Computed values

GGA-PBEsol gives tetragonal Pd3Rh2 in I4/mmm, tetragonal (on the lattice of Rh2Ni3) a wavenumber of the lowest-lying optical phonon at the Brillouin zone centre (negative if imaginary) of 147.9 cm^-1.